First-principles data

Calculations on Y2PtZn16 (R3m) with r²SCAN yield a plasma frequency of 3.48 eV, a rms Fermi velocity of 4.62 ×10⁵ m/s, a resistivity times mean free path of 20.8 ×10⁻¹⁶ Ω m², a lowest plasma frequency of 3.30 eV, a highest plasma frequency of 3.82 eV and a resistivity times mean free path along best axis of 17.7 ×10⁻¹⁶ Ω m².